DFT results

[DFT-r2SCAN] SrMgPd2Ga2 in P-3m1: modulus of elasticity in shear = 30.0 GPa, elastic modulus = 78.7 GPa, Poisson ratio = 0.31, crystallographic density Dx = 6.28 g/cm^3, bulk modulus of elasticity = 66.7 GPa, elastic anisotropy index Aᵁ = 1.1
[r2SCAN+rVV10] Ba4AgAs in R-3m: modulus of elasticity in shear = 6 GPa, elastic modulus = 16 GPa
[DFT-r2SCAN] MgPt5P in P4/mmm: modulus of elasticity in shear = 81.8 GPa, elastic modulus = 218 GPa, Poisson ratio = 0.33, crystallographic density Dx = 16.1 g/cm^3, bulk modulus of elasticity = 218 GPa, elastic anisotropy index Aᵁ = 0.62
[DFT-r2SCAN] Ti4Nb4Zn in I4/mmm: modulus of elasticity in shear = 44.2 GPa, elastic modulus = 120 GPa, Poisson ratio = 0.36, crystallographic density Dx = 6.84 g/cm^3, bulk modulus of elasticity = 140 GPa, elastic anisotropy index Aᵁ = 0.18